Task: estimate the r2SCAN meta-GGA result for CuCoIrS4 (Imma).
Answer: real part of the dielectric function at 633 nm 11 and imaginary dielectric function ε2(633 nm) 11

Q: What does r2SCAN meta-GGA give for NpRh3H (Pm-3m)?
A: The real part of the dielectric function at 633 nm is 1.4 and the imaginary dielectric function ε2(633 nm) is 17.

Task: estimate the r2SCAN meta-GGA result for NiAl (R-3).
Answer: real part of the dielectric function at 633 nm 1.7 and imaginary dielectric function ε2(633 nm) 16

Q: What does r2SCAN meta-GGA give for Ni3Cu2Ga8 (Cmmm)?
A: The real part of the dielectric function at 633 nm is -5.5 and the imaginary dielectric function ε2(633 nm) is 16.